DFT results

GGA-PBEsol run on L12 Ni3Sn in Pm-3m, -1.2% uniaxial strain along [001] (remark: doubtful: the average over energy may be far from the value at the Fermi level itself, and can even change the other way) finished: density of states within about 0.2 eV of the Fermi level = 0.691 states/eV per atom
GGA-PBEsol run on Cu5InGe in P4/mmm finished: density of states within about 0.2 eV of the Fermi level = 0.333 states/eV per atom, shear modulus (Hill average) = 35.57 GPa, Young's modulus (Hill average) = 97.53 GPa, elastic constant C11 = 168.6 GPa, elastic constant C12 = 91.30 GPa, elastic constant C13 = 114.7 GPa
GGA-PBEsol run on Pb5Ge2Si3 in R3m finished: density of states within about 0.2 eV of the Fermi level = 0.450 states/eV per atom
WC run on SrLaAuGa in F-43m, #216, in the CaLaAuGa lattice finished: density of states within about 0.2 eV of the Fermi level = 0.685 states/eV per atom, mean Fermi velocity = 4.752 10⁵ m/s
HSE06 run on TaZnAl2 in I4/mmm finished: density of states within about 0.2 eV of the Fermi level = 0.300 states/eV per atom, mean Fermi velocity = 6.358 10⁵ m/s, shear modulus (Hill average) = 96.82 GPa, Young's modulus (Hill average) = 235.6 GPa, elastic constant C11 = 218.5 GPa, elastic constant C12 = 136.3 GPa
r²SCAN run on Cu5Ge in R32, #155 finished: density of states within about 0.2 eV of the Fermi level = 0.273 states/eV per atom
HSE06 run on La2Ag4ZnIn3 in Amm2, #38, +6.75% shear deformation between [100] and [010] finished: density of states within about 0.2 eV of the Fermi level = 0.532 states/eV per atom, energy relative to the unstrained cell = 11.88 meV/atom, shear stress = 2.121 GPa
r2SCAN-L run on PtCu2Te6 in P-31m, #162 finished: density of states within about 0.2 eV of the Fermi level = 0.486 states/eV per atom